BaPdIn4 [Pmma] was studied in DFT (r2SCAN), where its ρλ along the worst axis equals 26.6 ×10⁻¹⁶ Ω m².

Within r²SCAN+rVV10, C<sub>6</sub>H<sub>6</sub>BFO<sub>2</sub> [P2<sub>1</sub>/c] is found to have an oxygen 2p occupation number per atom of 4.9, a centroid of the occupied O 2p PDOS (E<sub>VBM</sub> = 0) of -4.34 eV, a fluorine 2p occupation number per atom of 5.3 and a centroid of the occupied F 2p PDOS (E<sub>VBM</sub> = 0) of -5.48 eV.

Within hybrid DFT (HSE06), Mo<sub>2</sub>IrSi<sub>3</sub> [P4/mmm] ((110) biaxial strain, ε = +3%) is found to have a lowest ω<sub>opt</sub>(Γ) (< 0 if imaginary) of 10.82 1/cm.

Within rev-vdW-DF2, Zn<sub>3</sub>SiSe<sub>2</sub>F<sub>6</sub> [P-3m1] is found to have an enthalpy of formation of -1.95 eV/atom.

A (11-20)-oriented film of RbBS<sub>2</sub> (approx. thickness 8 Å, Cs instead of the outermost Rb) was studied in DFT (r2SCAN), where its IP equals 4.01 eV.

Within hybrid DFT (HSE06), Rb<sub>4</sub>HCl<sub>2</sub>Br [P2/m] is found to have a calculated energy gap of 4.51 eV.

CdAs [Pbca] was studied in hybrid DFT (HSE06), where its calculated smallest direct band-gap energy E<sub>g</sub>,dir equals 0.84 eV.

a GaSb/In<sub>0.6875</sub>Al<sub>0.3125</sub>As<sub>0.875</sub>Sb<sub>0.125</sub> heterostructure, pseudomorphic on In<sub>0.75</sub>Al<sub>0.25</sub>As(001) was studied in HSE06+SOC, where its conduction band discontinuity ΔE<sub>c</sub> (positive if higher in In<sub>0.6875</sub>Al<sub>0.3125</sub>As<sub>0.875</sub>Sb<sub>0.125</sub>) equals -0.632 eV, its valence band discontinuity ΔE<sub>v</sub> (positive if higher in GaSb) equals 0.699 eV, its calculated energy gap of GaSb equals 0.687 eV and its calculated energy gap of In<sub>0.6875</sub>Al<sub>0.3125</sub>As<sub>0.875</sub>Sb<sub>0.125</sub> equals 0.754 eV.

Within DFT (r2SCAN), La<sub>2</sub>RhSn<sub>6</sub> [Amm2] is found to have a NN Rh–Sn separation of 2.58 Å, a shortest Sn–Sn distance of 2.87 Å and a NN La–Sn separation of 3.33 Å.

P63/mmc InSe(0001) on R-3m RbHoS2(0001) was studied in r²SCAN+rVV10, where its work of separation equals 0.242 J m⁻², its shortest film–substrate distance equals 3.71 Å and its interface dipole Δ equals 2.29 eV.

Within BLYP, the Cu<sub>4</sub>MnSe<sub>4</sub>(001) surface [I-42m] (film 11.1 angstroms in thickness) is found to have a calculated energy gap of 0.00 eV.

Within r²SCAN with HSE06 band edges, substitutional C on the N site (C<sub>N</sub>) in ordered In<sub>0.5</sub>Al<sub>0.5</sub>N [Pna2<sub>1</sub>] (4a position, fractional coordinates 0.1, 0.15, 0.41, equilibrated with the crystal's decomposition phases) is found to have a formation energy (charge +2, Fermi level at VBM) of 2.86 eV, a formation energy (charge +1, Fermi level at VBM) of 3.08 eV, a formation energy (charge 0, Fermi level at VBM) of 3.92 eV and a formation energy (charge -1, Fermi level at VBM) of 5.38 eV.